{"compound": "ZnY4S3", "space_group": "I4/mmm", "method": "anisotropic Eliashberg theory in r²SCAN", "anisotropic Eliashberg Tc with the r2SCAN functional (incl. SOC correction, if any) [K]": 0.0}
{"compound": "Zn4MgBa", "space_group": "P6/mmm", "system": "spin-orbit: if heavy", "method": "anisotropic Eliashberg theory in r²SCAN", "anisotropic Eliashberg Tc with the r2SCAN functional (incl. SOC correction, if any) [K]": 0.5}